First-principles data

With r2SCAN, we obtain for La2Mn3CuGe4 [P-4m2] a states at the Fermi level per eV per atom of its element (La 5d) of 0.76, a states at the Fermi level per eV per atom of its element (La 4f) of 0.091, a states at the Fermi level per eV per atom of its element (Mn 3d) of 0.62, a states at the Fermi level per eV per atom of its element (Cu 3d) of 0.17, a states at the Fermi level per eV per atom of its element (Ge 4s) of 0.036 and a states at the Fermi level per eV per atom of its element (Ge 4p) of 0.26.

With r2SCAN with HSE06 band edges, we obtain for the Ga2AsP(110)–ZrAl3 interface (remark: this method failed its lab check) an electron barrier of 1.21 eV and a hole barrier of 0.60 eV.

With HSE06, we obtain for KNaNdNbO5 [P4/nmm] an electronic permittivity of 3.20, a refractive index of 1.79, a birefringence of 0.048, a reflectance below the gap of 0.080 and an electronic polarisability of 13.7 Å³ per formula unit.

Calculations on ScAgZnSn [Pmmm] with r2SCAN yield a nearest neighbours (Ag–Zn) of 2.96 Å and a nearest neighbours (Sc–Sn) of 2.96 Å.